compound	symmetry	functional	absorption cross section per unit volume of a small sphere in water from 400 to 700 nm [μm²/μm³]	absorption cross section per unit volume of a small sphere in water from 700 to 1350 nm [μm²/μm³]
monoclinic Ga3Al8	No. 12	DFT-r2SCAN	2.2	0.84
tetragonal La5Sb4S	No. 87	r2SCAN+rVV10	12	3.5
orthorhombic HfZrNb2	No. 35	DFT-r2SCAN	18	3.2
monoclinic Sr4Pd2Bi5	No. 10	r2SCAN+rVV10	15	5.7